Simulation summary

Formula & Space group & Method & Volume of the conventional unit cell (60 atoms) [Å³] & Volume per atom [Å³] \\
\hline
Ga$_{4}$In$_{4}$Mg$_{5}$Se$_{17}$ & I$\bar{4}$ & r2SCAN+rVV10 & 1597 & 26.62 \\